{"formula": "rhombohedral FrReF₆", "sg": "R3̄m", "xc": "r2SCAN shifted to the HSE06 gap", "calculated E_onset − Eg [eV]": 0.10, "direct-transition absorption onset at α = 10 × 10⁴ cm⁻¹ [eV]": 6.29, "absorption coefficient at 589 nm from direct transitions [per μm]": 1.4, "ideal solar conversion efficiency of a 0.5 micron thick PV cell without phonon-assisted absorption [%]": 4.3}
{"formula": "tetragonal Ba₂TiVO₆", "sg": "I4/mmm", "xc": "r2SCAN+U", "B/G": 1.46, "longitudinal sound velocity [km/s]": 7.14, "sound velocity vT (shear mode) [km/s]": 4.27, "average acoustic velocity [km/s]": 4.73, "θD [K]": 605, "κL,min [W/mK]": 1.6}
{"formula": "tetragonal CaMgIn (001) surface", "sg": "P4/nmm", "case": "16.4 Å film", "xc": "mBEEF", "calculated E_gap [eV]": 0.00}
{"formula": "tetragonal Ca₃YSn₁₂", "sg": "P4/mmm", "xc": "DFT (r2SCAN)", "N(EF) with SOC [per eV per atom]": 0.38}
{"formula": "monoclinic CaBiO₂Br", "sg": "P2₁/m", "xc": "DFT (r2SCAN)", "distance to the convex hull [meV per atom]": 0.0, "E_coh per atom [eV per atom]": 4.40, "D_calc [g/cm³]": 5.69, "formation energy E_f calculated with spin–orbit coupling (SOC) [eV per atom]": -2.041}
{"formula": "monoclinic La₅Sb₂", "sg": "C2/c", "xc": "r2SCAN+rVV10", "minimum La–Sb interatomic distance [Å]": 3.21}
{"formula": "Li4PmDy3Se8", "sg": "R-3m", "xc": "r2SCAN shifted to the HSE06 gap", "refractive index at 589 nm (E ⊥ c)": 2.72, "refractive index along the c axis at 589 nm": 2.57}
{"formula": "orthorhombic HfTiMn", "sg": "Amm2", "xc": "DFT (r2SCAN)", "formation energy per atom [eV per atom]": -0.07}
{"formula": "monoclinic TlBi (001) surface", "sg": "P2₁/m", "xc": "RPBE", "remark": "relaxed again to a c axis 7% longer than its try's", "ΔE_ads(CO) at the RPBE level [eV]": -0.03, "ΔE_ads(COOH) at the RPBE level [eV]": 0.39, "RPBE adsorption energy difference (CO minus COOH) [eV]": -0.42}
{"formula": "orthorhombic Na₂LuMoO₄(PO₄)", "sg": "Ibca", "case": "Mg_{Na} center, in the growth that favours it most", "xc": "r2SCAN with HSE06 band edges", "remark": "further charges may be stable", "formation energy at the VBM for charge state +1 [eV]": -2.89, "formation energy at the VBM for charge state 0 [eV]": 0.57}
{"formula": "triclinic Pt₂O₃F₂", "sg": "P1̄", "xc": "DFT (r2SCAN)", "magnetization M [μB per atom]": 0.01}
{"formula": "double perovskite Ba₂HoRuO₆", "xc": "DFT (r2SCAN)", "mean on-site interatomic force constant (IFC) for Ba [N/m]": 88, "mean on-site interatomic force constant (IFC) for Ho [N/m]": 261, "mean on-site interatomic force constant (IFC) for Ru [N/m]": 555, "mean on-site interatomic force constant (IFC) for O [N/m]": 169}